Simulation summary

Task: estimate the DFT (PBEsol) result for Ti2Mg5 (R-3m).
Answer: V/N 20.3 Å³/atom